Calculated properties

We ran rVV10 on VZr2S6 (P-31m) and found that its cell volume V is 192.0 Å³ and its number of formula units Z is 1.
We ran DFT-r2SCAN on RhSmLi6 (P4mm) and found that its unit cell volume is 333.8 Å³ and its number of formula units Z is 2.
When AlInSSe (Pm) is calculated with r2SCAN+D3(BJ), the unit cell volume is 205.0 Å³, the number of formula units Z is 2 and the volume per atom is 25.62 Å³.
When AgPdSrK (Amm2) is calculated with DFT-PBEsol, the unit cell volume is 232.7 Å³ and the number of formula units Z is 2.
When Hg2Cd2SeTe3 (P3m1) is calculated with PET-OMat-S (machine-learned potential), the volume of the unit cell is 280.8 Å³, the number of formula units Z is 1 and the volume per atom is 35.10 Å³.
We ran MS0 on AuTa (P4/mmm) and found that its unit cell volume (Z = 1) is 33.63 Å³.
When MgV3O7 (Pnma) is calculated with r2SCAN+U, the volume of the conventional unit cell is 526.7 Å³, the number of atoms in the cell is 44 and the volume per atom is 11.97 Å³.
We ran rVV10 on Ca2BaI6 (R-3m) and found that its conventional cell volume (hexagonal axes) is 1170 Å³ and its number of atoms in the cell is 27.